Computed values

Formula	Space group	Theory	Result
FeV<sub>2</sub>Se<sub>5</sub>	#63	r2SCAN+rVV10	mean Bader charge (Fe) 0.73 e; mean Bader charge (V) 1.36 e; mean Bader charge (Se) -0.69 e
Tl<sub>2</sub>AgCuCl<sub>6</sub>	#139	r2SCAN+U+rVV10	mean Bader charge (Tl) 0.80 e; mean Bader charge (Ag) 0.83 e; mean Bader charge (Cu) 0.94 e; mean Bader charge (Cl) -0.56 e
Ti<sub>4</sub>AgIn<sub>3</sub>	#139	r2SCAN	mean Bader charge (Ti) 0.95 e; mean Bader charge (Ag) -1.22 e; mean Bader charge (In) -0.86 e
MgCd(NO<sub>2</sub>)<sub>4</sub>·2H<sub>2</sub>O	#15	r2SCAN	mean Bader charge (Mg) 1.78 e; mean Bader charge (Cd) 1.33 e; mean Bader charge (N) 0.55 e; mean Bader charge (H) 0.64 e; mean Bader charge (O) -0.79 e
ordered Hf<sub>2.5</sub>Zr<sub>0.5</sub>Fe<sub>2</sub>	#123	r2SCAN	mean Bader charge (Hf) 1.04 e; mean Bader charge (Zr) 0.09 e; mean Bader charge (Fe) -1.32 e
Si2Te	Cmcm	r2SCAN+rVV10	mean Bader charge (Si) 0.25 e; mean Bader charge (Te) -0.50 e
ScHfGa<sub>4</sub>	#71	r2SCAN	mean Bader charge (Sc) 1.41 e; mean Bader charge (Hf) 1.27 e; mean Bader charge (Ga) -0.67 e
Sc<sub>5</sub>Pt<sub>3</sub>	#193	r2SCAN	mean Bader charge (Sc) 1.45 e; mean Bader charge (Pt) -2.37 e
Cu<sub>2</sub>AgZn<sub>8</sub>	#12	r2SCAN	mean Bader charge (Cu) -0.17 e; mean Bader charge (Ag) -0.39 e; mean Bader charge (Zn) 0.09 e
Ca<sub>2</sub>Pt<sub>2</sub>ZnIn<sub>3</sub>	#8	r2SCAN	mean Bader charge (Ca) 1.40 e; mean Bader charge (Pt) -1.56 e; mean Bader charge (Zn) 0.06 e; mean Bader charge (In) 0.09 e
CrCoRh<sub>6</sub>	#123	r2SCAN	mean Bader charge (Cr) 1.03 e; mean Bader charge (Co) 0.52 e; mean Bader charge (Rh) -0.26 e
FeIr4CuGa2	P4/mmm	r2SCAN	mean Bader charge (Fe) 0.91 e; mean Bader charge (Ir) -0.73 e; mean Bader charge (Cu) 0.34 e; mean Bader charge (Ga) 0.84 e
CrO	#66	r2SCAN+U	mean Bader charge (Cr) 1.35 e; mean Bader charge (O) -1.35 e
KAsO<sub>3</sub>	#60	r2SCAN	mean Bader charge (K) 0.89 e; mean Bader charge (As) 2.77 e; mean Bader charge (O) -1.22 e
Ba4Mg3Au	P4/mmm	r2SCAN	mean Bader charge (Ba) 0.98 e; mean Bader charge (Mg) -0.83 e; mean Bader charge (Au) -1.41 e
Ag<sub>3</sub>AuZn<sub>2</sub>	#12	r2SCAN	mean Bader charge (Ag) -0.05 e; mean Bader charge (Au) -0.57 e; mean Bader charge (Zn) 0.35 e